1. Fe2NiSe3 (space group Cmme), double counting: fixed, kelvin: 600: PBEsol+DMFT at 600 K with a fixed double counting, paramagnetic theoretical paramagnetic-phase band gap from dynamical mean-field theory 0.0 eV, DMFT mass enhancement 1/Z 2.25, γ per formula unit (DMFT) 24.2 mJ/(mol K²), long-time μ_loc (DMFT) 1.50 μ_B, instantaneous local moment from dynamical mean-field theory 2.34 μ_B
2. MgN6NiTi4 (space group C2/m), double counting: fixed, bands: pbesol, kelvin: 600: PBEsol+DMFT at 600 K with a fixed double counting, paramagnetic theoretical paramagnetic-phase band gap from dynamical mean-field theory 0.0 eV, DMFT mass enhancement 1/Z 2.95, γ per formula unit (DMFT) 45.8 mJ/(mol K²), maximum single-axis long-lived local moment of the paramagnetic phase from DMFT 0.60 μ_B, max. local √⟨m_z²⟩ (DMFT) 1.38 μ_B
3. HfNb6Se16Ti2W (space group P-6m2), double counting: fixed, bands: pbesol, kelvin: 600: PBEsol+DMFT at 600 K with a fixed double counting, paramagnetic theoretical paramagnetic-phase band gap from dynamical mean-field theory 0.0 eV, DMFT mass enhancement 1/Z 1.95, γ per formula unit (DMFT) 39.4 mJ/(mol K²), maximum single-axis long-lived local moment of the paramagnetic phase from DMFT 0.75 μ_B, max. local √⟨m_z²⟩ (DMFT) 1.70 μ_B
4. Co2Pd3Zn4 (space group I4/mmm), u: 6.6, double counting: fixed, bands: r2scan, kelvin: 600: r²SCAN+DMFT at 600 K with U = 6.6 eV and a fixed double counting, paramagnetic theoretical paramagnetic-phase band gap from dynamical mean-field theory 0.0 eV, maximum single-axis long-lived local moment of the paramagnetic phase from DMFT 0.70 μ_B
5. CoNb2 (space group I4/mcm), u: 6.7, double counting: fixed, bands: r2scan, kelvin: 600: r²SCAN+DMFT at 600 K with U = 6.7 eV and a fixed double counting, paramagnetic theoretical paramagnetic-phase band gap from dynamical mean-field theory 0.0 eV, DMFT mass enhancement 1/Z 1.24, γ per formula unit (DMFT) 6.8 mJ/(mol K²), maximum single-axis long-lived local moment of the paramagnetic phase from DMFT 0.10 μ_B, max. local √⟨m_z²⟩ (DMFT) 1.77 μ_B
6. Co2In5Sc2Zr2 (space group P2/m): PBEsol+DMFT at 600 K with a fixed double counting, paramagnetic theoretical paramagnetic-phase band gap from dynamical mean-field theory 0.0 eV, DMFT mass enhancement 1/Z 1.11, γ per formula unit (DMFT) 18.3 mJ/(mol K²), max. local √⟨m_z²⟩ (DMFT) 1.44 μ_B, maximum single-axis long-lived local moment of the paramagnetic phase from DMFT 0.17 μ_B
7. N3Ti2V (space group P2/c), double counting: following, kelvin: 600: PBEsol+DMFT at 600 K, paramagnetic theoretical paramagnetic-phase band gap from dynamical mean-field theory 0.0 eV
8. GaSb2V5 (space group I4/mcm), double counting: fixed, bands: pbesol, kelvin: 600: PBEsol+DMFT at 600 K with a fixed double counting, paramagnetic theoretical paramagnetic-phase band gap from dynamical mean-field theory 0.0 eV, DMFT mass enhancement 1/Z 1.53, γ per formula unit (DMFT) 26.1 mJ/(mol K²), maximum single-axis long-lived local moment of the paramagnetic phase from DMFT 0.52 μ_B, max. local √⟨m_z²⟩ (DMFT) 2.08 μ_B
9. Al3Mn (space group I4/mmm), double counting: fixed, kelvin: 600: r²SCAN+DMFT at 600 K with a fixed double counting, paramagnetic theoretical paramagnetic-phase band gap from dynamical mean-field theory 0.0 eV, max. local √⟨m_z²⟩ (DMFT) 2.32 μ_B [expt.: Al3Mn (phase not stated): band gap 0 eV (metallic, no gap)]
10. BCo6Si2 (space group P-62m): PBEsol+DMFT at 600 K with a fixed double counting, paramagnetic theoretical paramagnetic-phase band gap from dynamical mean-field theory 0.0 eV, DMFT mass enhancement 1/Z 1.76, γ per formula unit (DMFT) 67.4 mJ/(mol K²), max. local √⟨m_z²⟩ (DMFT) 1.46 μ_B, maximum single-axis long-lived local moment of the paramagnetic phase from DMFT 0.45 μ_B
11. Co5P3Sr (space group Cmcm), double counting: fixed, bands: r2scan, kelvin: 600: r²SCAN+DMFT at 600 K with a fixed double counting, paramagnetic theoretical paramagnetic-phase band gap from dynamical mean-field theory 0.0 eV, DMFT mass enhancement 1/Z 1.47, γ per formula unit (DMFT) 33.8 mJ/(mol K²), maximum single-axis long-lived local moment of the paramagnetic phase from DMFT 0.25 μ_B, max. local √⟨m_z²⟩ (DMFT) 1.38 μ_B
12. N3ScTi2 (space group P-3m1), double counting: following, bands: r2scan, kelvin: 600: r²SCAN+DMFT at 600 K, paramagnetic theoretical paramagnetic-phase band gap from dynamical mean-field theory 0.0 eV, DMFT mass enhancement 1/Z 1.16, γ per formula unit (DMFT) 5.7 mJ/(mol K²), long-time μ_loc (DMFT) 0.09 μ_B, instantaneous local moment from dynamical mean-field theory 1.394 μ_B